| compound | functional | remark | result |
|---|---|---|---|
| film of WB(001) (I4$_{1}$/amd) on AgBr(100) (Fm$\bar{3}$m) | r²SCAN+rVV10 | this method failed a lab check: work of separation | W$_{sep}$ 1.21 J m-2 |
| film of ScPO$_{4}$(110) (I4$_{1}$/amd) on TiO$_{2}$(100) (P4$_{2}$/mnm), lattice match 2 | r²SCAN+rVV10 | - | W$_{sep}$ 1.58 J m-2; minimum atom–atom distance between film and substrate 2.02 Å; interface dipole 0.0645 eV |
| film of BN(110) (F$\bar{4}$3m) on SrBiO$_{3}$(10$\bar{1}$) (P2$_{1}$/c) | r²SCAN+rVV10 | - | W$_{sep}$ 1.82 J m-2; minimum atom–atom distance between film and substrate 1.50 Å; interface dipole 2.49 eV |
| film of Ti$_{3}$Al(0001) (P6$_{3}$/mmc) on Ti$_{3}$AlC(111) (Pm$\bar{3}$m) | r²SCAN+rVV10 | - | W$_{sep}$ 5.65 J m-2; minimum atom–atom distance between film and substrate 2.10 Å; contact potential difference Φ(Ti$_{3}$Al) − Φ(Ti$_{3}$AlC) -1.17 eV |